Crystal, Space group, System, Functional, Remark, Result
ZrNiCuAl, #186, -, DFT (r2SCAN), -, energy above the convex hull 8 meV per atom; energy of cohesion 4.98 eV atom⁻¹; N(E_F) 0.52 per eV per atom; unrenormalized Sommerfeld coefficient γ_0 4.88 mJ/(mol K²); theoretical density 6.71 g/cc
PbBi2S4, Pnma, -, r²SCAN+rVV10, -, molar heat capacity at constant volume at 50 K 72.1 J/(mol K); molar heat capacity at constant volume at 100 K 122.5 J/(mol K); molar heat capacity at constant volume at 200 K 157.5 J/(mol K); molar heat capacity at constant volume at 298 K 166.6 J/(mol K); molar heat capacity at constant volume at 600 K 172.2 J/(mol K); molar heat capacity at constant volume at 1000 K 173.6 J/(mol K)
ScRu2P2, I4/mmm, "(100) surface, 4.0 Å film", PBEsol+DMFT, -, linear specific heat coefficient γ 11.615 mJ/(mol K²)
TaRu2P2, #164, in the TaNi2P2 lattice, PBEsol+DMFT, -, linear specific heat coefficient γ 7.675 mJ/(mol K²)
Mg2Rh3Ga, Cmmm, -, DFT (r2SCAN), -, energy above the convex hull 6 meV per atom; energy of cohesion 4.41 eV atom⁻¹; N(E_F) 0.34 per eV per atom; unrenormalized Sommerfeld coefficient γ_0 4.86 mJ/(mol K²); theoretical density 8.32 g/cc
melt-quenched amorphous Si0.77Ca0.23O0.674N0.73, -, -, r²SCAN+rVV10, a learned potential made the glass, phonon contribution to the entropy at 300 K 1.62 k_B per atom; zero-point energy (ZPE) 99.4 meV per atom
Ti2CO, #141, -, DFT (r2SCAN), -, energy above the convex hull 25 meV per atom; energy of cohesion 6.89 eV atom⁻¹; N(E_F) 0.38 per eV per atom; unrenormalized Sommerfeld coefficient γ_0 3.52 mJ/(mol K²); theoretical density 5.16 g/cc
Mo2CrB2, Immm, -, DFT (r2SCAN), -, energy above the convex hull 50 meV per atom; energy of cohesion 5.80 eV atom⁻¹; N(E_F) 0.57 per eV per atom; unrenormalized Sommerfeld coefficient γ_0 6.70 mJ/(mol K²); theoretical density 8.38 g/cc
Cu9Al4 with Pd substituted for 8 of the 36 Cu atoms, -, -, DFT (r2SCAN), -, volume change relative to the constituent elements -3.70 %; formation energy (E_form) -0.367 eV/atom; energy with respect to the most stable combination of other phases 0.045 eV/atom
Ti3GaC2 MAX phase, -, -, PBEsol+DMFT at 600 K with a fixed double counting, -, "DMFT magnetic-ion character of the band-edge states (lesser of the two edge values, 0 if there is no gap or a broad band defines it) 0.00 %; electronic heat capacity coefficient by DMFT 4.92 mJ/(mol K²)"
Ta2Pd3S8, #55, -, DFT (r2SCAN), -, molar heat capacity at constant volume at 50 K 60 J/(mol K); molar heat capacity at constant volume at 100 K 147 J/(mol K); molar heat capacity at constant volume at 200 K 250 J/(mol K); molar heat capacity at constant volume at 298 K 286 J/(mol K); molar heat capacity at constant volume at 600 K 315 J/(mol K); molar heat capacity at constant volume at 1000 K 321 J/(mol K)
NiSn, #194, -, PBEsol+DMFT, -, linear specific heat coefficient γ 2.944 mJ/(mol K²)
CaY2Au6, #191, -, DFT (r2SCAN), -, energy above the convex hull 79 meV per atom; energy of cohesion 4.22 eV atom⁻¹; N(E_F) 0.55 per eV per atom; unrenormalized Sommerfeld coefficient γ_0 11.61 mJ/(mol K²); theoretical density 11.78 g/cc; formation energy per atom including spin-orbit coupling -0.804 eV atom⁻¹
Li3LaS3, #148, -, "r²SCAN, harmonic", -, "upper bound over lower bound of the lowest forbidden phonon frequency range (DFT-r2SCAN, 1 if there is none) 1.1; vibrational zero-point energy at the r²SCAN level 44.3 meV per atom; r2SCAN vibrational entropy at 298 K 181.3 J/(mol K)"
Sr2Au3Ga4Si2, #65, -, DFT (r2SCAN), -, energy above the convex hull 27 meV per atom; energy of cohesion 3.65 eV atom⁻¹; N(E_F) 0.33 per eV per atom; unrenormalized Sommerfeld coefficient γ_0 8.7 mJ/(mol K²); theoretical density 7.92 g/cc; formation energy per atom including spin-orbit coupling -0.533 eV atom⁻¹
YbCrSb3, #57, -, DFT (r2SCAN), -, energy above the convex hull 22 meV per atom; energy of cohesion 3.12 eV atom⁻¹; N(E_F) 0.44 per eV per atom; unrenormalized Sommerfeld coefficient γ_0 5.15 mJ/(mol K²); theoretical density 8.04 g/cc; formation energy per atom including spin-orbit coupling -0.495 eV atom⁻¹
TaVGe2, Pbam, -, "PET-OMat, harmonic, at constant volume, on a structure that the potential relaxed and DFT didn't", -, harmonic heat capacity at 298 K by a learned potential 92.8 J/(mol K)
WFePt2, #47, -, DFT (r2SCAN), -, energy above the convex hull 60 meV per atom; energy of cohesion 6.24 eV atom⁻¹; N(E_F) 0.54 per eV per atom; unrenormalized Sommerfeld coefficient γ_0 5.08 mJ/(mol K²); theoretical density 17.93 g/cc; formation energy per atom including spin-orbit coupling -0.227 eV atom⁻¹
FePtAl2, #123, -, PBEsol+DMFT, -, linear specific heat coefficient γ 2.456 mJ/(mol K²)
ZrTi2C, Cmmm, -, PBEsol+DMFT, -, linear specific heat coefficient γ 9.772 mJ/(mol K²)
Co2Pt (100), #62, 7.7 Å thick, PBEsol+DMFT, -, linear specific heat coefficient γ 91.35 mJ/(mol K²)
RhCuTe4, #10, pressure: 2 GPa, PBEsol+DMFT, -, linear specific heat coefficient γ 5.706 mJ/(mol K²)
La4NiSn8, #25, -, DFT (r2SCAN), -, energy above the convex hull 13 meV per atom; energy of cohesion 4.28 eV atom⁻¹; N(E_F) 0.37 per eV per atom; unrenormalized Sommerfeld coefficient γ_0 11.3 mJ/(mol K²); theoretical density 7.09 g/cc; formation energy per atom including spin-orbit coupling -0.711 eV atom⁻¹
Y2Fe4SnSi3, Amm2, -, PBEsol+DMFT, -, linear specific heat coefficient γ 68.44 mJ/(mol K²)